Rb2Co3Ga13 (Cmcm)
functional: r2SCAN+rVV10
total magnetization: 0.00 μB per formula unit

MgZn2As2 (P-3m1)
functional: HSE06+D3
total magnetic moment per formula unit: 0.00 Bohr magnetons

ZnAl2GeSb4 (I-42m)
functional: HSE06+D3
magnetic moment: 0.00 μB per formula unit

Ba2CoGe2O7 (P-421m)
functional: DFT (r2SCAN)
magnetic moment: 0.00 μB/formula unit

Sc3GaS (Pnma)
functional: DFT (r2SCAN)
remark: the magnetic order is undecided
magnetic moment per formula unit: 0.00 μB

Fe2NiIrGe8 (Immm)
functional: hybrid DFT (HSE06)
remark: another spin order may be lower
total magnetic moment: 1.86 μB/formula unit

LuAuSi (P-6m2)
functional: DFT (r2SCAN)
net moment per formula unit: 0.00 μB

KCeSe4 (P4/nbm)
functional: hybrid DFT (HSE06)
remark: other calculations of this phase find no net moment
total magnetic moment: 1.00 μB per formula unit

Cs2BeB2O5 (Imm2)
functional: r2SCAN+rVV10
total magnetic moment per formula unit: 0.00 Bohr magnetons

In4As3S (I-42m)
functional: r2SCAN+rVV10
net magnetic moment: 0.00 μB/formula unit

Ni3Sn-type lanthanum trialuminide (P63/mmc)
functional: DFT (r2SCAN)
magnetic moment: 0.00 μB per formula unit

thortveitite-type scandium pyrogermanate
functional: hybrid DFT (HSE06)
magnetic moment: 0.00 μB per formula unit

AgCu4I5 (I-4)
functional: DFT (r2SCAN)
magnetic moment per formula unit: 0.00 μB

KLi2PSe4 (I-42m)
functional: r2SCAN+rVV10
total spin moment: 0.00 μB per formula unit

CrVS2Se2 (P3m1)
functional: r2SCAN+rVV10
remark: another spin order may be lower
magnetic moment: 0.98 μB per formula unit

Na4CuCl5 (C2/m)
functional: r2SCANh
net magnetic moment: 0.00 μB/formula unit

Ga7Ge9Te8 (R3m)
functional: optB86b-vdW
total magnetic moment: 0.00 μB/formula unit

Sc3CoSn2 (Pnma)
functional: DFT (r2SCAN)
total magnetic moment: 0.00 μB per formula unit

Bi3NiO6 (P31c)
functional: PBE+U
remark: another spin order may be lower
total magnetic moment per formula unit: 2.97 Bohr magnetons

ScInF6 (Fm-3m)
functional: DFT (r2SCAN)
magnetic moment per formula unit: 0.00 μB

NiV2S4 (P-3m1)
functional: r2SCAN+rVV10
total magnetic moment: 0.00 μB per formula unit

TlAg2CoF8 (P2/m)
functional: r2SCAN+U
total magnetic moment: 0.00 μB per formula unit

SrCu2RhN3 (Pm)
functional: DFT (r2SCAN)
net magnetic moment: 0.00 μB per formula unit

FeNiB2 (Amm2)
functional: DFT (r2SCAN)
total spin moment per formula unit: 0.00 μB

CoGeMo2Se6 (P-3m1)
functional: r2SCAN+rVV10
magnetic moment per formula unit: 0.00 μB

CaIrBr6 (C2/m)
functional: r2SCAN+rVV10
net magnetic moment: 1.00 μB/formula unit

Mn3SnH (Pm-3m)
functional: DFT (r2SCAN)
total spin moment per formula unit: 0.00 μB

RbKMnBr4 (P21/m)
functional: r2SCAN+U+rVV10
total spin moment per formula unit: 0.00 μB

Co4N (tetracobalt nitride) (Pm-3m)
functional: DFT (r2SCAN)
magnetic moment per formula unit: 6.87 μB

ScMn5 (F-43m)
functional: WC
remark: not the ground state
total magnetic moment per formula unit: 16.84 μB

FeTcO3 (P-1)
functional: r2SCAN+U
magnetic moment per formula unit: 0.00 μB

Na2BaPb (Pmmn)
functional: DFT (r2SCAN)
magnetic moment: 0.00 μB per formula unit